Within r2SCAN+rVV10, Sr3La3ScTe8 (space group R-3m) is found to have a heat of formation of -1.8 eV per atom.

Within r2SCAN, CaLaGaO4 (space group Pnma, no. 62) is found to have a heat of formation of -3.1 eV per atom.

rock-salt niobium monocarbide (space group Fm-3m, no. 225) was studied in BEEF-vdW, with its ensemble's spread, where its heat of formation equals -0.5 eV per atom. In the lab, NbC (Fm-3m) shows a formation enthalpy of -139.8 kJ/mol (NaCl type).

AuBiO2 (space group P21/m, no. 11) was studied in HSE06, where its heat of formation equals -0.7 eV per atom.

Within AM05, TaCo2 (space group Fd-3m, no. 227) (remark: doubtful: it includes the strain energy of another functional's geometry) is found to have a heat of formation of -0.3 eV per atom.

Within r2SCAN, ZrZn2Al5 (space group I4/mmm, no. 139) is found to have a heat of formation of -0.2 eV per atom.

SrSn2Se5 (space group C2/c) (no spin) was studied in r2SCAN, where its heat of formation equals -0.9 eV per atom.

Within r2SCAN+U, CuSeF6 (space group P-1, no. 2) is found to have a heat of formation of -1.7 eV per atom.